Calculated properties

Calculations on BaSrIrNiO<sub>6</sub> (#216) with r²SCAN yield a unit-cell volume (40 atoms) of 501.3 Å³ and a volume per atom of 12.53 Å³.

With HSE, we obtain for Ag2ZnSiO4 (Pc) a unit-cell volume (16 atoms) of 211.4 Å³.

With BLYP, we obtain for LiZrIrSn (F-43m) a unit-cell volume of 285.9 Å³ and a number of atoms in the cell of 16.

With optB88-vdW, we obtain for LaZn5P (P4/mmm) a unit-cell volume of 147.4 Å³ and a number of formula units Z of 1.

Calculations on NaBrF<sub>4</sub> (#140) with r²SCAN yield a unit-cell volume (24 atoms) of 339.8 Å³.

With r²SCAN, we obtain for Ti<sub>6</sub>Sb<sub>2</sub>N (#164) a unit-cell volume (9 atoms) of 143.7 Å³.

Calculations on Hg2TeS (R-3m) with r²SCAN (remark: doubtful) yield a unit-cell volume (hexagonal axes, 12 atoms) of 296.5 Å³ and a volume per atom of 24.71 Å³.

With CHGNet 0.3.0 (machine-learned potential), we obtain for WNb2C3 (P-3m1) a unit-cell volume of 66.68 Å³, a number of formula units Z of 1 and a volume per atom of 11.11 Å³.

Calculations on PrNi<sub>5</sub>B<sub>2</sub> (#71) with r²SCAN yield a unit-cell volume of 184.6 Å³, a number of atoms in the cell of 16 and a volume per atom of 11.54 Å³.

With r2SCAN+rVV10, we obtain for dolomite-type BaTi(BO<sub>3</sub>)<sub>2</sub> a unit-cell volume (hexagonal axes) of 355.5 Å³ and a number of atoms in the cell of 30.

Calculations on CrTi<sub>2</sub>O<sub>6</sub> (#136) with HSE yield a unit-cell volume of 179.3 Å³, a number of formula units Z of 2 and a volume per atom of 9.960 Å³.

With HSE, we obtain for CuMg<sub>2</sub>InS<sub>4</sub> (#121) a unit-cell volume of 354.2 Å³ and a number of formula units Z of 2.

With DFT-LDA, we obtain for WPtSe<sub>4</sub> (#10) a unit-cell volume (6 atoms) of 121.5 Å³ and a volume per atom of 20.26 Å³.

With HSE06+D3, we obtain for PdSnSe4 (C2/m) a unit-cell volume (12 atoms) of 277.5 Å³.

With GGA-PBE, we obtain for wurtzite GaN a unit-cell volume (Z = 2) of 47.06 Å³.

Calculations on ordered Zr<sub>0.5</sub>Ti<sub>0.5</sub>C (#166) with PET-OMAD-S (machine-learned potential) yield a unit-cell volume (hexagonal axes, 12 atoms) of 135.8 Å³ and a volume per atom of 11.31 Å³.